Calculations on BaOsF₆ [R3̄] with r2SCAN shifted to the HSE06 gap yield a calculated onset above band gap of 0.07 eV, an onset of direct absorption at 10 per μm of 2.36 eV, a direct absorption at 589 nm of 0.00 per μm and an efficiency of an ideal solar cell 0.5 μm thick by direct absorption of 4.2 %.